Calculated properties

tetragonal CaCe₂Se₂F₄ (No. 139)
functional: r2SCAN
cell volume (18 atoms): 322.2 Å³

rhombohedral NaBiTe₂ (No. 166)
functional: PBE
cell volume (hexagonal axes): 402.6 Å³
number of atoms in the cell: 12

cubic YPt₄In (No. 216)
functional: GAM
cell volume: 454.2 Å³
number of atoms in the cell: 24

hexagonal Y₂InN (No. 194)
functional: PET-OMat-S (machine-learned potential)
cell volume: 169.7 Å³
number of atoms in the cell: 8

B2 PdIn
functional: CHGNet 0.3.0 (machine-learned potential)
cell volume: 36.18 Å³
number of formula units Z: 1

tetragonal CaIn₂Te₄ (No. 82)
functional: WC
cell volume: 483.6 Å³
number of atoms in the cell: 14
volume per atom: 34.54 Å³

orthorhombic Ra₂SrCl₆ (No. 71)
functional: r²SCAN+rVV10
cell volume: 585.0 Å³
number of formula units Z: 2

Al2PAs (Cm)
functional: PW91
cell volume: 354.0 Å³
number of atoms in the cell: 16

tetragonal Nb₂PtNi (No. 123)
functional: rSCAN
cell volume: 60.49 Å³
number of formula units Z: 1
volume per atom: 15.12 Å³

rhombohedral PbSn₄Se₅ (No. 166)
functional: PBEsol
cell volume (hexagonal axes, Z = 3): 801.8 Å³
volume per atom: 26.73 Å³

orthorhombic La₂AcBC₂N (No. 63)
functional: r2SCAN
cell volume: 517.2 Å³
number of formula units Z: 4
volume per atom: 18.47 Å³

monoclinic TaV₂CN₂ (No. 8)
functional: r2SCAN
cell volume (12 atoms): 114.7 Å³

beta-LiPb
functional: r2SCAN
cell volume: 44.38 Å³
number of formula units Z: 1

Ta4Co7RuAl4 (P-43m)
functional: PET-OMat-S (machine-learned potential)
cell volume: 213.8 Å³
number of atoms in the cell: 16
volume per atom: 13.36 Å³

hexagonal gallium(III) arsenide (No. 194)
functional: PBE
cell volume: 81.47 Å³
number of formula units Z: 2

monoclinic gallium sesquisulfide (No. 12)
functional: MACE-MPA-0+D3(BJ) (machine-learned potential)
cell volume (Z = 4): 447.0 Å³

orthorhombic Tm₂ZnS₄ (No. 62)
functional: HSEsol
cell volume: 630.6 Å³
number of formula units Z: 4

orthorhombic YAcO₂Cl₂ (No. 74)
functional: r2SCAN
cell volume (Z = 4): 473.3 Å³

1T-ZrTe2 (P-3m1)
functional: r²SCAN+D4
cell volume (Z = 1): 94.59 Å³
volume per atom: 31.53 Å³

orthorhombic IrOI₂ (No. 71)
functional: LDA
cell volume: 184.2 Å³
number of formula units Z: 2
volume per atom: 23.03 Å³

orthorhombic HfTaSi₂ (No. 59)
functional: MACE-MPA-0 (machine-learned potential)
cell volume (Z = 2): 133.2 Å³

cubic germanium (No. 206)
functional: GFN1-xTB (tight binding)
cell volume (16 atoms): 361.1 Å³

rhombohedral Pb₂CoTeO₆ (No. 148)
functional: r²SCAN+U
cell volume (hexagonal axes, Z = 3): 387.9 Å³
volume per atom: 12.93 Å³

orthorhombic CuAlSeTe (No. 24)
functional: SCAN+rVV10
cell volume: 384.4 Å³
number of atoms in the cell: 16